Calculated properties

Task: estimate the HSE06 result for Co3 Ni2 Pt1 in P4/mmm (remark: doubtful: it relaxed to a cell whose proportions differ from the given one's by over 8%; another spin order may be lower).
Answer: magnetic moment 8.61 μB per formula unit

Q: What does PBEsol give for C1 Cr3 Nb3 in Fd-3m?
A: The magnetic moment is 0.00 μB per formula unit.

Q: What does r2SCAN give for P1 Se1 Zr1 in Immm?
A: The magnetic moment is 0.00 μB per formula unit.

Task: estimate the r2SCAN result for K1 Nb2 O5 in Cmcm (remark: the magnetic order is undecided).
Answer: magnetic moment 0.9 μB per formula unit